KPt$_{4}$SiAs$_{2}$ in P4/mmm, No. 123 / DFT-r2SCAN / calculated density: 10.42 g/cc / cohesive energy: 4.85 eV/atom / Fermi-level density of states: 0.39 per eV per atom
Ca2CoTaO6 in C2/m, no spin / r2SCAN+U / calculated density: 6.24 g/cc
SrZnCl4 in I41/a / DFT-r2SCAN / calculated density: 3.21 g/cc / E$_{hull}$ (compound itself excluded from the hull): -7 meV/atom / cohesive energy: 3.53 eV/atom
InSb in Immm / DFT-r2SCAN / calculated density: 7.15 g/cc / E$_{hull}$ (compound itself excluded from the hull): 217 meV/atom / cohesive energy: 2.50 eV/atom / Fermi-level density of states: 0.38 per eV per atom; vs experiment: InSb (F-43m): density 5.77 g/cm³ (300 K); InSb (zincblende, F-43m): cohesive energy 2.8 eV per atom
Y$_{5}$IrPt$_{2}$Sb$_{2}$ in Cmcm, No. 63 / r2SCAN+rVV10 / calculated density: 8.52 g/cc / E$_{hull}$ (compound itself excluded from the hull): 103 meV/atom / cohesive energy: 5.87 eV/atom / Fermi-level density of states: 0.48 per eV per atom
LiRh in P$\bar{6}$m2, No. 187 / DFT-r2SCAN / calculated density: 6.95 g/cc / cohesive energy: 3.68 eV/atom / Fermi-level density of states: 0.54 per eV per atom
Fe5CoP2 in P1 / DFT-r2SCAN / calculated density: 7.39 g/cc / E$_{hull}$ (compound itself excluded from the hull): 33 meV/atom / cohesive energy: 4.62 eV/atom / Fermi-level density of states: 0.64 per eV per atom
Li$_{4}$CaAs$_{2}$ in R$\bar{3}$m, No. 166 / DFT-r2SCAN / calculated density: 2.88 g/cc / E$_{hull}$ (compound itself excluded from the hull): 6 meV/atom / cohesive energy: 3.01 eV/atom
Cs$_{4}$Mn$_{2}$PdF$_{12}$ in I4$_{1}$/amd, No. 141 / r2SCAN+U / calculated density: 4.60 g/cc / E$_{hull}$ (compound itself excluded from the hull): 25 meV/atom
K2LiFe3Se4 in P2 / DFT-r2SCAN / calculated density: 4.21 g/cc / E$_{hull}$ (compound itself excluded from the hull): 43 meV/atom / cohesive energy: 3.61 eV/atom
Ti$_{2}$O$_{3}$ in P$\bar{4}$m2, No. 115 / DFT-PBE / calculated density: 5.12 g/cc / E$_{hull}$ (compound itself excluded from the hull): 47 meV/atom / cohesive energy: 6.83 eV/atom / Fermi-level density of states: 0.24 per eV per atom; vs experiment: Ti2O3 (R-3c): cohesive energy 6.7 eV per atom (heat of atomization of crystalline solid); Ti2O3 (trigonal, R-3c): density 4.6 g/cm³
KTaS3 in Pna21 / r2SCAN+rVV10 / calculated density: 4.23 g/cc / E$_{hull}$ (compound itself excluded from the hull): 2 meV/atom / cohesive energy: 4.99 eV/atom
Cs$_{2}$Cu$_{2}$HfTe$_{4}$ in C222, No. 21 / r2SCAN+rVV10 / calculated density: 6.07 g/cc / E$_{hull}$ (compound itself excluded from the hull): -15 meV/atom / cohesive energy: 3.83 eV/atom
KSrBiIBr in P4/nmm / r2SCAN+rVV10 / calculated density: 5.02 g/cc / E$_{hull}$ (compound itself excluded from the hull): 47 meV/atom / cohesive energy: 3.24 eV/atom / Fermi-level density of states: 0.11 per eV per atom
Cs3As in Pm-3m / r2SCAN+rVV10 / calculated density: 4.66 g/cc / E$_{hull}$ (compound itself excluded from the hull): 176 meV/atom / cohesive energy: 1.64 eV/atom / Fermi-level density of states: 0.86 per eV per atom
LiAuSn in P6$_{3}$/mmc, No. 194 / DFT-r2SCAN / calculated density: 9.24 g/cc / E$_{hull}$ (compound itself excluded from the hull): 0 meV/atom / cohesive energy: 3.18 eV/atom / Fermi-level density of states: 0.25 per eV per atom
BaAgF$_{4}$ in I4/mcm, No. 140 / DFT-r2SCAN / calculated density: 5.03 g/cc / E$_{hull}$ (compound itself excluded from the hull): -9 meV/atom / cohesive energy: 4.17 eV/atom
zinc-blende ZnS in F$\bar{4}$3m, No. 216 / DFT-r2SCAN / calculated density: 4.13 g/cc / E$_{hull}$ (compound itself excluded from the hull): -599 meV/atom / cohesive energy: 3.19 eV/atom; vs experiment: density 4.1 g/cm³ (zinc blende, average for mineral), cohesive energy 3.17 eV per atom (β, 298 K)
BaAlSiH in P3m1, No. 156 / DFT-r2SCAN / calculated density: 3.79 g/cc / E$_{hull}$ (compound itself excluded from the hull): -75 meV/atom / cohesive energy: 3.70 eV/atom
Ni$_{3}$Be$_{2}$Bi in P4/nmm, No. 129 / r2SCAN+rVV10 / calculated density: 8.67 g/cc / E$_{hull}$ (compound itself excluded from the hull): 35 meV/atom / cohesive energy: 4.44 eV/atom / Fermi-level density of states: 0.30 per eV per atom
KCrHfO$_{4}$ in Pm, No. 6 / r2SCAN+U / calculated density: 5.32 g/cc
K$_{2}$PdCr$_{9}$S$_{16}$ in P$\bar{1}$, No. 2 / DFT-r2SCAN / calculated density: 3.69 g/cc / E$_{hull}$ (compound itself excluded from the hull): 25 meV/atom / cohesive energy: 4.08 eV/atom
ThPtC6 in P6/mmm / r2SCAN+rVV10 / calculated density: 8.60 g/cc / cohesive energy: 7.55 eV/atom / Fermi-level density of states: 0.499 per eV per atom
TaNiIr$_{2}$ in Cmcm, No. 63 / DFT-r2SCAN / calculated density: 18.48 g/cc / E$_{hull}$ (compound itself excluded from the hull): 35 meV/atom / cohesive energy: 7.30 eV/atom / Fermi-level density of states: 0.53 per eV per atom
La$_{2}$IO$_{6}$Cl in P1, No. 1 / DFT-r2SCAN / calculated density: 5.42 g/cc / E$_{hull}$ (compound itself excluded from the hull): 37 meV/atom / cohesive energy: 4.90 eV/atom
HgInAlS4 in I-4 / DFT-r2SCAN / calculated density: 4.50 g/cc / E$_{hull}$ (compound itself excluded from the hull): 15 meV/atom
TeO$_{2}$ in I$\bar{4}$2d, No. 122 / r2SCAN+D4 / calculated density: 6.14 g/cc / E$_{hull}$ (compound itself excluded from the hull): 86 meV/atom; vs experiment: TeO2 (α (paratellurite), P41212): density 6 g/cm³ (single crystal)
KLa$_{2}$VS$_{5}$ in I4/mcm, No. 140 / DFT-PBE / calculated density: 3.96 g/cc / E$_{hull}$ (compound itself excluded from the hull): 95 meV/atom / cohesive energy: 4.99 eV/atom / Fermi-level density of states: 0.42 per eV per atom
CsLaSe6 in P4/nbm / DFT-r2SCAN / calculated density: 4.96 g/cc / E$_{hull}$ (compound itself excluded from the hull): 84 meV/atom / cohesive energy: 3.48 eV/atom
BaPdP$_{2}$ in Cmcm, No. 63 / DFT-PBEsol / calculated density: 4.57 g/cc / Fermi-level density of states: 0.52 per eV per atom
KLaO$_{2}$ in R$\bar{3}$m, No. 166 / DFT-r2SCAN / calculated density: 4.69 g/cc / E$_{hull}$ (compound itself excluded from the hull): -126 meV/atom / cohesive energy: 5.48 eV/atom; vs experiment: density 4.72 g/cm³ (α-NaFeO2 type, X-ray density)
N$_{2}$S$_{4}$O$_{4}$ in P1, No. 1 / r2SCAN+D4 / calculated density: 2.22 g/cc / E$_{hull}$ (compound itself excluded from the hull): 340 meV/atom